Q: What does HSE give for F6 Sr2 Zn1 (No. 64)?
A: The calculated bandgap is 7.25 eV.

Q: What does r²SCAN give for Al1 Ga2 Pd4 Y1 (No. 166)?
A: The volume-normalised absorption cross-section of a small spherical particle in water over 400–700 nm is 32 μm²/μm³ and the volume-normalised absorption cross-section of a small spherical particle in water over 700–1350 nm is 3.0 μm²/μm³.

Task: estimate the r2SCAN + spin-orbit coupling result for Ni5PdPt6 (Cmmm).
Answer: spin magnetization 0.52 T

Task: estimate the r2SCAN with HSE06 band edges result for the point defect Li(i) in beta-sodium tetrahydridoborate (No. 137) (reservoirs: phases into which the host would decompose) (remark: further charges may be stable).
Answer: defect formation energy at the valence band maximum (q = +1) -3.76 eV and defect formation energy at the valence band maximum (q = 0) 2.56 eV